DFT results

tetragonal Fe2La2O3S2 (I4/mmm, no. 139) / r2SCAN shifted to the HSE06 gap / static index of refraction (electronic only) 2.28 / optical permittivity ε_opt 5.22 / refractive index n (λ = 589 nm) 2.37 / optical birefringence (λ → ∞) 0.162 / 589 nm birefringence 0.205 / V_d 19
CuMoO4-III (P-1), Se substituting for Cu, 1 in 4 / hybrid DFT (HSE06) (remark: not the ground state; doubtful) / theoretical maximum gap around the Fermi energy 0.781 eV
triclinic CdCs (P-1, no. 2) / r2SCAN+rVV10 / volume per atom 46.3 Å3/atom
tetragonal Sn4In3ZnBa2 (P-4m2, no. 115) / DFT (r2SCAN) / reflection dip wavelength λ_dip 720 nm / reflectance at the dip 56 %